crystal & symmetry & theory & result \\
\hline
Ba2CeReO6 & C2/m & r2SCAN+U & electron DOS effective mass 9.8 mₑ; conduction-band effective DOS at room temperature 7.7e+20 per cm³; energy offset of the next same-spin conduction band 0.03 eV; effective hole mass 0.98 mₑ; hole DOS mass m$_{dh}$ 2.0 mₑ; N$_{v}$ at room temperature 6.9e+19 per cm³ \\
BaVF$_{5}$ & P2$_{1}$2$_{1}$2$_{1}$, #19 & r2SCAN+U & electron DOS effective mass 23 mₑ; conduction-band effective DOS at room temperature 2.7e+21 per cm³; energy offset of the next same-spin conduction band 0.00 eV; hole DOS mass m$_{dh}$ 31 mₑ; N$_{v}$ at room temperature 4.4e+21 per cm³; valence-band separation E$_{v1}$ − E$_{v2}$ within the VBM spin channel 0.00 eV \\
Li$_{2}$V$_{2}$Se$_{3}$S & P3m1, #156 & DFT-r2SCAN & electron DOS effective mass 2.7 mₑ; conduction-band effective DOS at room temperature 1.1e+20 per cm³; energy offset of the next same-spin conduction band 0.22 eV; effective hole mass 2.5 mₑ; hole DOS mass m$_{dh}$ 4.0 mₑ; N$_{v}$ at room temperature 2e+20 per cm³ \\
NaTlF4 & P3121 & DFT-r2SCAN & electron DOS effective mass 0.56 mₑ; conduction-band effective DOS at room temperature 1.1e+19 per cm³; energy difference between the first and second conduction bands 1.31 eV; effective hole mass 9.2 mₑ; hole DOS mass m$_{dh}$ 13 mₑ; N$_{v}$ at room temperature 1.2e+21 per cm³ \\
CsYGeBr6 & P312 & r2SCAN+rVV10 & electron DOS effective mass 2.9 mₑ; conduction-band effective DOS at room temperature 1.3e+20 per cm³; energy difference between the first and second conduction bands 0.18 eV; effective hole mass 21 mₑ; hole DOS mass m$_{dh}$ 17 mₑ; N$_{v}$ at room temperature 1.7e+21 per cm³ \\
NaTm(SeO$_{4}$)$_{2}$ & P$\bar{1}$, #2 & DFT-r2SCAN & electron DOS effective mass 0.56 mₑ; conduction-band effective DOS at room temperature 1.1e+19 per cm³; energy difference between the first and second conduction bands 1.07 eV; effective hole mass 5.5 mₑ; hole DOS mass m$_{dh}$ 7.7 mₑ; N$_{v}$ at room temperature 5.4e+20 per cm³ \\
Cs$_{6}$Cr$_{2}$O$_{7}$ & P2$_{1}$/c, #14 & r2SCAN+U & electron DOS effective mass 14 mₑ; conduction-band effective DOS at room temperature 1.3e+21 per cm³; energy offset of the next same-spin conduction band 0.00 eV; effective hole mass 16 mₑ; hole DOS mass m$_{dh}$ 11 mₑ; N$_{v}$ at room temperature 9.5e+20 per cm³ \\
BeMoF5 & C2/c & r2SCAN+U & electron DOS effective mass 7.1 mₑ; conduction-band effective DOS at room temperature 4.8e+20 per cm³; energy offset of the next same-spin conduction band 0.43 eV; effective hole mass 50 mₑ; hole DOS mass m$_{dh}$ 27 mₑ; N$_{v}$ at room temperature 3.6e+21 per cm³ \\